Computed values

[DFT (r2SCAN)] Rb2Au2Pb [C2/c, monoclinic]: Drude plasma frequency = 1.94 eV, root-mean-square Fermi velocity = 4.87 ×10⁵ m/s, ρλ = 66.1 ×10⁻¹⁶ Ω m², min. plasma freq. = 1.66 eV, largest principal plasma frequency = 2.33 eV, ρ_0λ along the best axis = 50.7 ×10⁻¹⁶ Ω m²
[r2SCAN+rVV10] AgAlTeSe [I212121, orthorhombic]: energy above the convex hull = 27 meV atom⁻¹, cohesive energy E_c = 3.57 eV atom⁻¹, ρ = 5.22 g/cc, formation energy with SOC = -0.534 eV atom⁻¹
[r2SCAN+rVV10] TlNpS2F [P21/m, monoclinic]: electric field gradient (EFG) V_zz at thallium nuclei = -2.64 ×10²¹ V/m², Tl quadrupolar asymmetry parameter η_Q = 0.73, electric field gradient (EFG) V_zz at fluorine nuclei = 2.94 ×10²¹ V/m², F quadrupolar asymmetry parameter η_Q = 0.47
[r2SCAN with HSE06 band edges] LiNb3O8 [Cmcm, orthorhombic], N-on-O substitution, 4c site (0, 0.79, 0.25), most favorable growth conditions for this defect: defect formation energy at the valence band maximum (q = +1) = 2.13 eV, defect formation energy at the valence band maximum (q = 0) = 3.21 eV, defect formation energy at the valence band maximum (q = -1) = 4.78 eV
[r2SCAN+rVV10 with HSE06 band edges] ordered Mg0.2Cd0.8S [R3m, rhombohedral], vacant Cd site, Wyckoff site 3a, x = 0, y = 0, z = 0.8 (remark: further charges may be stable): emission linewidth at 300 K for electron capture by the -1 charge state = 0.38 eV
[DFT (r2SCAN)] CaZn11Ge [C2/m, monoclinic]: calculated E_g = 0.00 eV
[r2SCAN+rVV10] SrGa2BiAs [Pm, monoclinic]: shear modulus = 28 GPa, Young's modulus of elasticity = 70 GPa
[DFT (r2SCAN)] YScAg4 [P4/mmm, tetragonal]: bare conduction-electron plasma energy E_p = 4.27 eV, unscreened plasma energy (minimum over polarisation directions) = 3.86 eV, lowest plasmon energy = 10.40 eV, solar-weighted absorptance of an optically thick sample = 48 %, daylight transmission at 10 nm thickness = 26 %, width of the hyperbolic region = 0.00 eV
[r2SCAN+rVV10] CdInBr3 [Pnma, orthorhombic]: shear modulus = 10.4 GPa, Young's modulus of elasticity = 27.0 GPa, Poisson's coefficient ν = 0.29, ρ = 5.27 g/cc, bulk modulus = 21.0 GPa, elastic anisotropy index Aᵁ = 0.64
[r2SCAN+rVV10 shifted to the HSE06 gap] BaSnTe2 [P21/c]: long-wavelength refractive index = 3.09, electronic dielectric constant = 9.52, optical constant n at 589 nm = 4.70, long-wavelength refractive-index anisotropy = 0.206, birefringence at a wavelength of 589 nm = 1.889, threshold energy for direct absorption of 1 per micrometer = 2.00 eV
[DFT (r2SCAN)] La3Ru2Pd [P4/mmm, tetragonal]: per-atom electron population of the occupied Pd(4d) states = 9.3, occupied Pd 4d band center relative to the Fermi level = -2.85 eV
[DD-RSH-CAM] GeS2O8 [C2/m, monoclinic]: calculated max. energy gap near E_F = 8.917 eV, calculated energy gap between occupied and unoccupied states = 8.917 eV
[r2SCAN+rVV10 with HSE06 band edges] C4H8Li2O8 [P-1, triclinic], F-on-O substitution, Wyckoff position 2i (0.34, 0.23, 0.47): unpaired-electron count n_unp at a net charge of +1 = 0.00, unpaired-electron count n_unp at a net charge of 0 = 1, unpaired-electron count n_unp at a net charge of -1 = 0.00
[hybrid DFT (HSE06)] Ag2ZnSiSe4 [I-4, tetragonal], Si 2p3/2 core level: core-electron binding energy (CEBE) measured from the VB top = 100.27 eV
[DFT (r2SCAN)] Ba3Rh2In2 [Pbcm, orthorhombic]: Ba 5d contribution to N(E_F) in states per eV per Ba atom = 0.47, Rh 4d contribution to N(E_F) in states per eV per Rh atom = 0.43, In 5s contribution to N(E_F) in states per eV per In atom = 0.031, In 5p contribution to N(E_F) in states per eV per In atom = 0.77
[DFT (r2SCAN)] Fe6Co [C2/m, monoclinic]: ρ = 8.07 g/cc
[r2SCAN+rVV10 with HSE06 band edges] SnO [Pmn21, orthorhombic], interstitial Li atom, under the most favorable growth conditions for the defect: defect formation energy at the valence band maximum (q = +1) = 0.26 eV, defect formation energy at the valence band maximum (q = 0) = 2.30 eV
[DFT (r2SCAN)] Ba3Au2 [R-3c, rhombohedral]: formation energy = -0.65 eV atom⁻¹
[DFT (r2SCAN)] PrRe4Si2 [Cmmm]: Drude plasma frequency = 3.53 eV, root-mean-square Fermi velocity = 3.73 ×10⁵ m/s, ρλ = 16.1 ×10⁻¹⁶ Ω m², min. plasma freq. = 2.22 eV, largest principal plasma frequency = 4.27 eV, ρ_0λ along the best axis = 11.3 ×10⁻¹⁶ Ω m²
[r2SCAN+rVV10] Cs4Ce3ThTe8 [R-3m, rhombohedral]: formation energy = -1.61 eV atom⁻¹
[hybrid DFT (HSE06)] NiRhTaO6 [P42nm]: size of the largest magnetic moment inside any nickel atomic sphere = 1.66 μ_B, size of the largest magnetic moment inside any rhodium atomic sphere = 0.90 μ_B, size of the largest magnetic moment inside any oxygen atomic sphere = 0.13 μ_B
[r2SCAN+rVV10] P213 PtAl(100) on Cmcm Fe3Al2Si4(010): work of separation = 2.69 J/m^2, minimum atom–atom distance between film and substrate = 2.39 angstrom, ΔΦ (film relative to the substrate) = 0.48 eV
[DFT (r2SCAN)] Pd15PtBi4 [P4/mmm, tetragonal]: average volume per atom = 16.8 Å^3/atom
[r2SCAN+U] Rb3MgMn2F9 [P-3m1, trigonal]: magnitude of the Mn quadrupole coupling constant = 1.01 MHz, highest pure quadrupole resonance frequency of manganese = 0.302 MHz